Computed values

At the r2SCAN level, Sc2ON (C2/c, monoclinic) shows a free-carrier plasma frequency of 5.35 eV, an RMS Fermi velocity of 6.95 ×10⁵ m/s, a resistivity–mean free path product (ρλ) of 12.4 ×10⁻¹⁶ Ω m², a smallest principal plasma frequency of 4.89 eV, a largest principal plasma frequency of 5.70 eV and a resistivity scaling figure of merit ρλ for the best axis of 11.3 ×10⁻¹⁶ Ω m².

At the r2SCAN level, SrPdZn (P-6m2) shows a free-carrier plasma frequency of 5.26 eV, an RMS Fermi velocity of 8.19 ×10⁵ m/s, a resistivity–mean free path product (ρλ) of 15.0 ×10⁻¹⁶ Ω m², a smallest principal plasma frequency of 4.10 eV, a largest principal plasma frequency of 5.75 eV and a resistivity scaling figure of merit ρλ for the best axis of 13.0 ×10⁻¹⁶ Ω m².

According to r2SCAN, TiCrMn (Imma, orthorhombic) has a free-carrier plasma frequency of 3.73 eV, an RMS Fermi velocity of 3.60 ×10⁵ m/s, a resistivity–mean free path product (ρλ) of 13.6 ×10⁻¹⁶ Ω m², a smallest principal plasma frequency of 3.41 eV, a largest principal plasma frequency of 4.24 eV and a resistivity scaling figure of merit ρλ for the best axis of 10.6 ×10⁻¹⁶ Ω m².

According to r2SCAN, Y2Ni3PtP4 (P-4m2, tetragonal) has a free-carrier plasma frequency of 3.93 eV, an RMS Fermi velocity of 5.07 ×10⁵ m/s, a resistivity–mean free path product (ρλ) of 17.3 ×10⁻¹⁶ Ω m², a smallest principal plasma frequency of 3.16 eV, a largest principal plasma frequency of 4.26 eV and a resistivity scaling figure of merit ρλ for the best axis of 14.1 ×10⁻¹⁶ Ω m².

At the r2SCAN level, LuAu3 (Pmmn, orthorhombic) shows a free-carrier plasma frequency of 5.33 eV, an RMS Fermi velocity of 7.96 ×10⁵ m/s, a resistivity–mean free path product (ρλ) of 14.7 ×10⁻¹⁶ Ω m², a smallest principal plasma frequency of 4.80 eV, a largest principal plasma frequency of 5.59 eV and a resistivity scaling figure of merit ρλ for the best axis of 13.3 ×10⁻¹⁶ Ω m².

According to r2SCAN, CaPd4ZnSn2 (R-3m, rhombohedral) has a free-carrier plasma frequency of 6.09 eV, an RMS Fermi velocity of 8.25 ×10⁵ m/s, a resistivity–mean free path product (ρλ) of 11.3 ×10⁻¹⁶ Ω m², a smallest principal plasma frequency of 5.18 eV, a largest principal plasma frequency of 6.49 eV and a resistivity scaling figure of merit ρλ for the best axis of 10.2 ×10⁻¹⁶ Ω m².

According to r2SCAN, BaPdZn (P2_13, cubic) has a free-carrier plasma frequency of 2.46 eV, an RMS Fermi velocity of 2.94 ×10⁵ m/s and a resistivity–mean free path product (ρλ) of 25.6 ×10⁻¹⁶ Ω m².

At the r2SCAN level, Ca2AuGe2Si (Fmmm) shows a free-carrier plasma frequency of 2.05 eV, an RMS Fermi velocity of 5.07 ×10⁵ m/s, a resistivity–mean free path product (ρλ) of 61.4 ×10⁻¹⁶ Ω m², a smallest principal plasma frequency of 1.64 eV, a largest principal plasma frequency of 2.23 eV and a resistivity scaling figure of merit ρλ for the best axis of 49.4 ×10⁻¹⁶ Ω m².